First-principles data

Calculations on chalcopyrite-type NaPN2 with DFT-HSE06 yield a total magnetic moment per formula unit of 0.00 μB.
With DFT-r2SCAN, we obtain for SmAg3In2 (R3m) (remark: 4f moments left out) a total magnetization per formula unit of 0.00 Bohr magnetons.
With DFT-r2SCAN, we obtain for Fe3Pd5 (Cmmm) a net magnetic moment of 11.57 μB per formula unit.
With DFT-r2SCAN, we obtain for Ti12NiZn3 (P4/mmm) a total spin moment of 2.29 μB/formula unit.